Simulation summary

Calculations on Ag2GaAlO4 (Pc) with SevenNet-0 (machine-learned potential) yield a unit-cell volume of 218.8 Å³, a number of formula units Z of 2 and a volume per atom of 13.68 Å³. Calculations on LaAuCoGe2 (I-4m2) with DFT (PBEsol) yield a conventional cell volume (Z = 2) of 185.0 Å³. With r2SCAN meta-GGA, we obtain for Lu2ZnN (Cmcm) a cell volume of 275.7 Å³, a number of formula units Z of 4 and a volume per atom of 17.23 Å³. With RPBE, we obtain for phenakite (Be2SiO4) a conventional cell volume (hexagonal axes, 126 atoms) of 1167 Å³.